compound, symmetry, functional, TN [K], mean-field estimate of the ordering temperature [K], Curie–Weiss temperature [K], bandwidth of spin-wave excitations [meV], maximum spin-wave velocity [km/s]
monoclinic Br3CsTi, "C2/m, No. 12", r2SCAN+U+rVV10, 4.5, 67, 63, 41, 0.56